Simulation summary

compound; space group; system; method; energy of cleavage [J m-2]
BiSbSeTe₂; R3m; ultrathin sheet, 2 layers thick; PET-MAD-S 1.6+D3(BJ) (machine-learned potential); 0.36
Bi₃SbTe₆; Pm; ultrathin sheet, 2 layers thick; r2SCAN+D3(BJ); 0.32